We ran HSE06+D3(BJ) on SiSSe (P21/c) and found that its cell volume is 283.8 Å³, its number of atoms in the cell is 12 and its volume per atom is 23.65 Å³. When ZnIn3V4O16 (P2/m) is calculated with r2SCAN+U, the cell volume is 317.0 Å³ and the number of atoms in the cell is 24. When Cs12Bi3Sb (Pm-3m) is calculated with PBE, the cell volume (Z = 1) is 850.8 Å³. When Cu2SiTe2Se (Cmc21) is calculated with r2SCAN, the cell volume is 578.9 Å³, the number of atoms in the cell is 24 and the volume per atom is 24.12 Å³. We ran PBEsol on YMoPb (P4/nmm) and found that its cell volume is 135.0 Å³, its number of atoms in the cell is 6 and its volume per atom is 22.50 Å³. We ran optB88-vdW on CO2 (Cmce) and found that its cell volume (12 atoms) is 163.6 Å³ and its volume per atom is 13.63 Å³. When Mn4VPtC2 (Immm) is calculated with HSE06, the cell volume (Z = 2) is 158.5 Å³. When Ag4Te3 (R-3m) is calculated with PET-OMat-S (machine-learned potential), the cell volume (hexagonal axes) is 525.5 Å³ and the number of atoms in the cell is 21. When InS (Pnnm) is calculated with LDA (remark: doubtful: it relaxed to a cell whose proportions differ from the given one's by over 8%), the cell volume is 177.8 Å³, the number of atoms in the cell is 8 and the volume per atom is 22.22 Å³. When VF4 (I4/mmm) is calculated with r2SCAN+U+rVV10, the cell volume is 117.1 Å³ and the number of formula units Z is 2. When Zr2Rh3Ni3 (Pmmm) is calculated with PET-OMat-S (machine-learned potential), the cell volume is 114.8 Å³ and the number of atoms in the cell is 8. When Mg2BiBr (Cmcm) is calculated with r2SCAN+rVV10, the cell volume is 506.1 Å³ and the number of formula units Z is 4. We ran LDA on Li5ZrNAs2 (P4/mmm) and found that its cell volume (9 atoms) is 130.9 Å³. When PdBi (P63/mmc) is calculated with r2SCAN, the cell volume is 90.52 Å³ and the number of atoms in the cell is 4. When HgBO2 (P-1) is calculated with r2SCAN+rVV10, the cell volume is 233.1 Å³ and the number of atoms in the cell is 16. We ran r2SCAN+rVV10 on Ge3S2Te4 (P3m1) and found that its cell volume (Z = 1) is 228.4 Å³.